Computed values

cubic argon(111) on trigonal CaCd$_2$Sb$_2$(0001)
functional: r2SCAN+rVV10 with HSE06 band edges
hole barrier from Ar into CaCd$_2$Sb$_2$: -7.17 eV
electron barrier from CaCd$_2$Sb$_2$ into Ar: 2.67 eV

V$_3$LaO$_9$ (#20)
functional: r2SCAN
electron Fröhlich coupling constant: 5.43
electron polaron binding energy E$_p$: 314 meV
electron polaron mass: 16 m_0
hole Fröhlich parameter α$_h$: 6.45
mean polar LO phonon energy: 54 meV